ZrNbSnC (P-3m1) was studied in r2SCAN meta-GGA, where its absolute value of the nuclear quadrupole coupling constant of niobium equals 6.65 MHz, its maximum niobium nuclear quadrupole resonance (NQR) frequency equals 1.11 MHz, its principal component of the electric field gradient at the tin site equals -28.0 ×10²¹ V/m² and its EFG asymmetry (Sn) equals 0.00.
Within r2SCAN meta-GGA, Mg3Cu2Ga (Fd-3m) is found to have an interband imaginary permittivity ε″ at 3 eV of 11 and an interband imaginary permittivity ε″ at 5 eV of 3.2.
BaAgAuSnSe4 (C2) was studied in r2SCAN+rVV10 and r2SCAN (remark: signs depend on the cell's orientation), where its piezoelectric stress constant (e14) equals 0.14 C/m2, its piezoelectric stress constant (e16) equals 0.19 C/m2, its piezoelectric stress constant (e21) equals 0.13 C/m2, its piezoelectric stress constant (e22) equals -0.05 C/m2, its piezoelectric stress constant (e23) equals 0.01 C/m2 and its piezoelectric stress constant (e25) equals 0.04 C/m2.
the (11-20) Ba3YScS6 surface (R-3c) (terminated by 2 Ba over 2 S, from the bulk band edges) was studied in HSE06 hybrid DFT, where its conduction band minimum below the vacuum level equals 1.58 eV.
In experiments on BiVO4 (C2/c), the density is 6.95 g/cm³ (clinobisvanite, from X-ray cell). Within r2SCAN meta-GGA, BiVO4 (C2/c) is found to have a hull distance of 76 meV per atom, an atomization energy per atom of 5.09 eV/atom, a density of 5.91 g/cm^3 and an energy of formation including the spin-orbit interaction of -1.952 eV/atom.
InAlSe3 (P61) was studied in r2SCAN+rVV10, where its hull distance equals 0.0 meV per atom, its atomization energy per atom equals 3.75 eV/atom and its density equals 4.74 g/cm^3.
The (101) surface of Nb3B2 (P4/mbm) (7.2 Å film) was studied in PET-OMat-S (machine-learned potential), where its surface formation energy equals 3.14 J/m^2.
CsRbZrTe3 (C2/c) was studied in r2SCAN+rVV10, where its ΔHf equals -1.20 eV/atom.
Within r2SCAN + spin-orbit coupling, Nb2VCo9 (P4/mmm) is found to have an orbital moment μL of Nb for spins parallel to the c axis of -0.005 μ_B, an orbital moment μL of V for spins parallel to the c axis of -0.015 μ_B, a Nb orbital moment for magnetization along the a axis of -0.006 μ_B and a V orbital moment for magnetization along the a axis of -0.012 μ_B.
Nb2V3Ru (Cmmm) was studied in DFT (PBEsol), where its reflectance (589 nm) equals 61.88 %, its RI at 193 nm equals 0.917 and its Im(ñ) at 193 nm equals 2.516.
Within r2SCAN meta-GGA, HfTa4N4 (I4/m) is found to have an a-axis length of 6.959 Å, a unit cell dimension c of 4.373 Å, a density of 15.03 g/cm^3, a mean nearest-neighbour (NN) spacing of 2.177 Å and an avg. distance from N to its 6 NNs of 2.222 Å.
ZnRu2O6 (P321) was studied in r2SCAN meta-GGA, where its Zn 3d partial density of states at the Fermi level per eV per Zn atom equals 0.017, its Ru 4d partial density of states at the Fermi level per eV per Ru atom equals 0.18 and its O 2p partial density of states at the Fermi level per eV per O atom equals 0.090.
CaMgTi2O6 (R3) was studied in r2SCAN meta-GGA, where its hydrostatic pressure coefficient of the energy gap equals 5.0 meV/GPa, its calculated band-gap deformation potential dE_g/d ln V equals -0.77 eV, its calculated hydrostatic deformation potential of the lowest direct gap (dE/d ln V) equals -0.70 eV and its bulk modulus of elasticity equals 155 GPa.
Within r2SCAN+rVV10 and r2SCAN, GaAlSe3 (Cmc2_1) (remark: signs depend on the cell's orientation) is found to have a piezoelectric stress constant (e15) of -0.23 C/m2, a piezoelectric stress constant (e24) of -0.06 C/m2, a piezoelectric stress constant (e31) of -0.22 C/m2, a piezoelectric stress constant (e32) of -0.02 C/m2 and a piezoelectric stress constant (e33) of 0.04 C/m2.
Within r2SCAN + spin-orbit coupling, FePt6Au (P4/mmm) is found to have a MCA constant of 1.28 MJ/m³, a MCA energy of 0.97 meV per magnetic atom, an anisotropy field of 6.4 T, a magnetic hardness parameter √(K/(μ₀M_s²)) of 2.54, an upper bound on (BH)_max of 49 kJ/m³ and a spin magnetization of 0.50 T.
Within r2SCAN+rVV10 with HSE06 band edges, a Te_As center in Sr3As4 (Fdd2) (site 16b at 0.09 0.33 0.48) is found to have a (+1/0) defect level above the top of the valence band of 0.53 eV, a (+1/0) defect level below the bottom of the conduction band of 0.61 eV, a (0/−1) defect level above the top of the valence band of 0.80 eV and a (0/−1) defect level below the bottom of the conduction band of 0.34 eV.